First-principles data

Calculations on GeTiO4 (space group Cmmm) with PET-OMAD-S (machine-learned potential) yield a unit cell volume (12 atoms) of 118.7 Å³.
With r2SCAN+rVV10, we obtain for Sc2SeTe2 (space group R-3m) a unit cell volume (hexagonal axes) of 414.1 Å³, a number of formula units Z of 3 and a volume per atom of 27.60 Å³.